First-principles data

Compound  Space group  Case  Functional  Heat of formation [eV/atom]
PbBi2Se4 (lead bismuth selenide)  R-3m  -  HSE06+D3  -0.5
ordered Hg0.5Cd0.5O  C2/m  -  r2SCAN+rVV10  -0.9
BaPo2Ra  Amm2  -  r2SCAN meta-GGA  -1.7
VMnRu2  Fm-3m  -  DFT (PBE)  -0.1
Rb3LaBr6  R-3  -  r2SCAN0  -2.2
Al4Hf3S12 (aluminum hafnium sulfide)  C2/m  -  r2SCAN+rVV10  -1.3
YAuCl6 (yttrium gold chloride)  P1  without spin polarization  r2SCAN+D4  -1.6
La3ZnAg2 intermetallic  P-3m1  -  DFT (PBEsol)  -0.2
Sb3SiZr2  P-4m2  -  r2SCAN meta-GGA  -0.6
BaCl2Na2Te  P-3m1  -  vdW-DF-cx  -1.8
ThCH  P-3m1  -  r2SCAN+rVV10  -0.3
PtPbBi intermetallic  Fmmm  -  r2SCAN+rVV10  -0.1